DFT results

formula, symmetry, case, theory, remark, result
Cl2NbSe2, P-1, "O atom occupying a Cl lattice site, Wyckoff position 2i (0.16, 0.99, 0.78)", r2SCAN+rVV10 with HSE06 band edges, -, transition level above valence band (0/-1) 1.30 eV; transition level below conduction band (0/-1) 0.58 eV
M'-type lutetium tantalate, -, W atom occupying a Ta lattice site, DFT-HSE06, -, transition level above valence band (+1/0) 3.72 eV; transition level below conduction band (+1/0) 2.04 eV; transition level above valence band (0/-1) 4.65 eV; transition level below conduction band (0/-1) 1.10 eV
ordered Sc0.125Ga0.875N, Cm, "missing N atom, 2a site at (0.76, 0, 0.65)", r2SCAN with HSE06 band edges, further charges may be stable, transition level above valence band (0/-1) 3.33 eV; transition level below conduction band (0/-1) 0.06 eV
strontium trisulfide (SrS3), P-421m, interstitial H, r2SCAN with HSE06 band edges, -, transition level above valence band (+1/0) 1.12 eV; transition level below conduction band (+1/0) 1.47 eV; transition level above valence band (0/-1) 1.18 eV; transition level below conduction band (0/-1) 1.41 eV